Task: estimate the r2SCAN+U result for V4O3F9 in P1.
Answer: unit cell volume 200.6 Å³, number of atoms in the cell 16 and volume per atom 12.54 Å³

Task: estimate the GGA-PBEsol result for Y2Sc2InN5 in Cm.
Answer: unit cell volume (Z = 2) 255.3 Å³ and volume per atom 12.77 Å³